DFT results

| Compound | Symmetry | Functional | Result |
|---|---|---|---|
| Ag5Cu | Amm2 | PET-MAD-S 1.6 (machine-learned potential) | volume of the unit cell (12 atoms) 197.7 Å³; volume per atom 16.48 Å³ |
| KLaNb2O6 | I-42m, No. 121 | r2SCAN meta-GGA | conventional cell volume 260.1 Å³; number of atoms in the cell 20 |
| YIr4Ga6 | P-6m2, No. 187 | r2SCAN meta-GGA | cell volume V (Z = 1) 180.0 Å³; volume per atom 16.36 Å³ |
| Mg2ZnN2 | Ibca, No. 73 | r2SCAN meta-GGA | volume of the conventional unit cell (80 atoms) 951.2 Å³ |
| Cs4HgP2 | R-3m, No. 166 | DFT (PBEsol) | unit-cell volume (hexagonal axes, Z = 3) 905.0 Å³ |
| L12 PtNi3 | - | DFT (PBEsol) | conventional cell volume 46.70 Å³; number of formula units Z 1; volume per atom 11.67 Å³ |
| Mg3Sn5O8 | P4mm | rVV10 | unit cell volume (Z = 1) 277.2 Å³ |
| PbSnGe2 | R3m, No. 160 | DFT (PBE) | volume of the conventional unit cell (hexagonal axes, 12 atoms) 380.4 Å³; volume per atom 31.70 Å³ |
| ordered SnS1.5Se0.5 | C2/m, No. 12 | rev-vdW-DF2 | cell volume (24 atoms) 584.7 Å³ |
| chromium monosilicide | P6_3/mmc, No. 194 | MACE-MPA-0 (machine-learned potential) | volume of the unit cell (4 atoms) 69.02 Å³; volume per atom 17.26 Å³ |
| Ca2MgAl | P4/mmm, No. 123 | r2SCAN meta-GGA | unit cell volume (4 atoms) 111.6 Å³; volume per atom 27.90 Å³ |
| Y3Pd4 | R-3, No. 148 | r2SCAN meta-GGA | unit cell volume (hexagonal axes) 864.4 Å³; number of atoms in the cell 42 |
| Ti2WIn | P4/mmm | PET-OMat-S (machine-learned potential) | cell volume V (Z = 1) 70.92 Å³ |
| Ba2InPO6 | Fm-3m | r2SCAN meta-GGA | cell volume V 494.6 Å³; number of atoms in the cell 40; volume per atom 12.37 Å³ |
| K2NaSbO4 | I-4, No. 82 | DFT (PBEsol) | unit cell volume (16 atoms) 292.8 Å³; volume per atom 18.30 Å³ |
| zinc-blende BP | F-43m | PET-OMat-S (machine-learned potential) | unit-cell volume (Z = 4) 93.93 Å³ |